Compound	Space group	Case	Theory	Electron-phonon resistivity at 300 K [μΩ·cm]	experimental value
Ti2SnC MAX phase	P63/mmc	-	PBEsol	13.3	-
alpha-Zr	P6_3/mmc	(0001) plane strained biaxially by +1%	PBEsol	50.3	unstrained Zr (P63/mmc): resistivity = 42.4 μΩ cm (295 K)
hexagonal RbKCu4Si2	P-6m2	-	r2SCAN	21.1	-
KAlSn	P4/nmm	-	r2SCAN	59.8	-